Calculated properties

When a tetragonal TiAlN$_2$(001) [rock salt (100)]/cubic lead fluoride (111) Schottky contact is calculated with r2SCAN+rVV10 with HSE06 band edges (remark: this method failed a lab check: a barrier's change between two metals on one substrate), the Φ$_{Bp}$ is 4.16 eV.

When a-ScSmO$_3$ in contact with gallium nitride is calculated with r2SCAN with hybrid band edges (remark: a learned potential made the glass; 4f levels left out), the valence band offset (hole barrier) is 0.936 eV.

When a-CaHfO$_3$ in contact with gallium nitride is calculated with r2SCAN with hybrid band edges (remark: a learned potential made the glass), the valence band offset (hole barrier) is 1.15 eV.

We ran r2SCAN with hybrid band edges on a-Hf$_{0.5}$Si$_{0.5}$O$_{1.71}$N$_{0.19}$ in contact with 4H-SiC (remark: a learned potential made the glass) and found that its valence band offset (hole barrier) is 1.919 eV.